Computed values

formula	symmetry	method	result
RbCdAsTe3	Pmn21	DFT (r2SCAN)	cell volume V (24 atoms) 957.8 Å³
Sc3MoRu2	P4/mmm	DFT (PBEsol)	cell volume V (6 atoms) 99.25 Å³
HfZrN2	P4/mmm	DFT (PBEsol)	cell volume V 46.31 Å³; number of formula units Z 1
Ba3SrNb2O9	P-3m1	DFT (r2SCAN)	cell volume V 234.9 Å³; number of formula units Z 1